When Ru<sub>4</sub>Ga<sub>3</sub>Ge (Pmmm) is calculated with r2SCAN, the Ru–Ge nearest-neighbor distance is 2.54 angstrom and the Ru–Ga nearest-neighbor distance is 2.57 angstrom.

We ran HSE06 on CaLa<sub>4</sub>Si<sub>3</sub>O<sub>13</sub> (P6<sub>3</sub>) and found that its electronic part of the relative permittivity (ε<sub>el</sub>) is 3.37, its index of refraction is 1.84, its Δn is 0.021, its sub-bandgap reflectance is 0.087 and its electronic dipole polarizability is 30.4 Å³ per formula unit. As measured, CaLa4Si3O13 (P63/m) has a refractive index of 1.823 (single crystal, along c, Nd-doped laser crystal).

We ran r²SCAN+U on PdCrF<sub>6</sub> (R-3) and found that its volume is 12.0 Å³/atom.

We ran r²SCAN+rVV10 on B1 HoAs(100) on top of orthorhombic Zn<sub>2</sub>SnO<sub>4</sub>(010) [spinel (110)] and found that its shortest interatomic distance across the interface is 2.16 angstrom and its interface dipole potential step ΔV is -0.19 eV.

We ran r2SCAN on Ni<sub>5</sub>CuGe<sub>3</sub> (P6<sub>3</sub>/mcm) and found that its electric field gradient V<sub>zz</sub> at Cu is -1.77 ×10²¹ V/m², its η of the EFG at Cu is 0.00, its absolute value of the nuclear quadrupole coupling constant of copper is 9.40 MHz, its frequency of the uppermost Cu NQR line is 4.70 MHz, its electric field gradient V<sub>zz</sub> at Ge is 7.87 ×10²¹ V/m² and its η of the EFG at Ge is 0.16.

We ran r²SCAN+U on ferrous pseudobrookite (iron dititanate) (at T = 600 K) and found that its lattice thermal conductivity κ<sub>L</sub> in the a direction is 4.4 W m-1 K-1, its b-axis lattice thermal conductivity is 4.0 W m-1 K-1 and its lattice thermal conductivity κ<sub>l</sub> in the c direction is 3.8 W m-1 K-1.

When BaBe<sub>2</sub>VF<sub>8</sub> (R-3) is calculated with r²SCAN+U, the separation of the two highest valence bands in the VBM spin channel is 0.04 eV.

When In2Al2NAs3 (Pmm2) is calculated with PBEsol, the volume is 21.5 Å³/atom.

We ran r²SCAN+rVV10 on Ag5PO4 (P-1) and found that its E<sub>f</sub> is -0.97 eV/atom.

We ran AM05 on the Vac<sub>Sn</sub><sup>×</sup> defect in Ag<sub>6</sub>SnSb (P4/mmm) (32-site supercell) and found that its density of states within about 0.4 eV of the Fermi energy is 0.302 states/eV per atom.

We ran vdW-DF3-opt2 on BeZn<sub>4</sub>SeTe<sub>4</sub> (Imm2) and found that its volume is 26.1 Å³/atom.

We ran vdW-DF2 on CuIn<sub>2</sub>AsS<sub>2</sub> (I-4m2) and found that its wavenumber of the lowest-lying optical phonon at the Brillouin zone centre (negative if imaginary) is 40.85 cm^-1.

When orthorhombic AgCuS(010) on top of tetragonal SrO<sub>2</sub>(001) is calculated with r²SCAN+rVV10, the work of separation (WoS) is 0.226 J m-2, the shortest interatomic distance across the interface is 3.07 angstrom and the interface dipole potential step ΔV is 0.302 eV.

We ran r²SCAN+rVV10 on 37.3In<sub>2</sub>O<sub>3</sub>–41.8SnO<sub>2</sub>–11.9Al<sub>2</sub>O<sub>3</sub>–9ZnO glass (mol%) (remark: a learned potential made the glass) and found that its site-averaged Al Born charge is 2.86 e, its site-averaged In Born charge is 3.27 e, its site-averaged O Born charge is -2.07 e, its site-averaged Sn Born charge is 4.00 e and its site-averaged Zn Born charge is 2.18 e.

When KC<sub>3</sub>O<sub>5</sub>N<sub>4</sub>H (P-1) is calculated with r2SCAN, the elastic constant C<sub>24</sub> is -1.8 GPa, the elastic constant C<sub>25</sub> is -1.1 GPa, the elastic constant C<sub>26</sub> is 2.0 GPa, the elastic constant C<sub>34</sub> is 0.4 GPa, the elastic constant C<sub>35</sub> is 2.7 GPa and the elastic constant C<sub>36</sub> is 1.5 GPa.

We ran r2SCAN on LaRhPd<sub>2</sub>Ga<sub>4</sub> (R-3m) and found that its shear modulus is 44.5 GPa, its Young's modulus E is 118 GPa, its Poisson's ratio (μ) is 0.32, its crystal density is 8.53 g/cm^3, its bulk modulus B is 107 GPa and its universal anisotropy index A^U is 1.9.

We ran GFN1-xTB (tight binding) on In5P4Sb (I-4) and found that its wavenumber of the lowest-lying optical phonon at the Brillouin zone centre (negative if imaginary) is 41.65 cm^-1.

When Co<sub>3</sub>Pt<sub>4</sub>Cu (P4/mmm) is calculated with HSE03, the total magnetic moment per atom is 1.00 μB/atom.

We ran r2SCAN on MnPd<sub>5</sub>In<sub>4</sub> (P4/mmm) and found that its unscreened free-carrier plasma energy ħω_p is 6.70 eV, its lowest principal unscreened plasma frequency is 6.03 eV, its lowest plasmon energy is 11.65 eV, its −ε′/ε″ (633 nm) is 0.85, its solar absorptance of an opaque sample is 32 % and its VLT (10 nm film) is 45 %.

We ran HSE06 on the Mg<sub>i</sub> defect in magnesium niobate (MgNb<sub>2</sub>O<sub>6</sub>) (Pbcn) and found that its (+2/+1) CTL above the VBM is 4.04 eV and its (+2/+1) CTL below the CBM is 1.27 eV.

We ran r2SCAN on LuNi (Pnma) and found that its shear modulus is 31 GPa and its Young's modulus E is 85 GPa.

When C6H3F3 (C2/c) (at 2 GPa) is calculated with MN12-SX, the calculated direct gap E<sub>g</sub>,dir is 5.596 eV.

We ran N12 on the Zn<sub>As</sub> defect in Sc<sub>2</sub>CoAs (Amm2) (1 out of 6) and found that its density of states within about 0.4 eV of the Fermi energy is 0.725 states/eV per atom.

When the SnSiS<sub>3</sub> (010) surface (P2<sub>1</sub>/c) (top layer S, then Sn) is calculated with r²SCAN+rVV10, the azimuthally averaged tensile surface stress is 0.1 N/m.

When TaMoC<sub>2</sub> (P4/mmm) is calculated with r2SCAN, the crystal density is 11.62 g/cm^3, the atomisation energy per atom is 7.46 eV/atom and the DOS(E<sub>F</sub>) is 0.444 per eV per atom.

We ran r²SCAN + spin-orbit coupling on hole transport in KAl(BH<sub>4</sub>)<sub>4</sub> (Fddd) and found that its Seebeck coefficient S at T = 300 K and doping concentration 1e+18 cm⁻³ is 706 uV/K, its Seebeck coefficient S at T = 300 K and doping concentration 1e+19 cm⁻³ is 508 uV/K, its Seebeck coefficient S at T = 300 K and doping concentration 1e+20 cm⁻³ is 310 uV/K and its Seebeck coefficient S at T = 300 K and doping concentration 1e+21 cm⁻³ is 123 uV/K.

When n-type conduction in Y<sub>4</sub>AgBiS<sub>8</sub> (R3m) is calculated with r²SCAN + spin-orbit coupling, the (PF/τ)_max (300 K, abs(S) ≥ 100 μV/K) is 5.2 ×10¹⁰ W/(m K² s).

When γ-Cu<sub>3</sub>SbS<sub>3</sub> is calculated with HSE06 + spin-orbit coupling, the intrinsic Seebeck coefficient along the a axis at 900 K is -219 uV/K, the intrinsic Seebeck coefficient along the b axis at 900 K is -767 uV/K and the undoped thermopower at 900 K with ∇T along c is -425 uV/K.

We ran r²SCAN+rVV10 on BaGa (R-3m) and found that its mean atoms-in-molecules (AIM) charge on Ba is 0.76 e and its mean atoms-in-molecules (AIM) charge on Ga is -0.76 e.

We ran HSE06 on CdSb<sub>2</sub>PbO<sub>6</sub> (R3) and found that its wavenumber of the lowest-lying optical phonon at the Brillouin zone centre (negative if imaginary) is 50.82 cm^-1.

When ICl5 (Pm) is calculated with r²SCAN+rVV10, the reflectance dip wavelength is 410 nm and the reflectance at the dip minimum is 15 %.

When CrRuO4 (No. 65) is calculated with r²SCAN+U, the volume scaling exponent of the magnetic moment is 1.20 and the bulk modulus B is 230 GPa.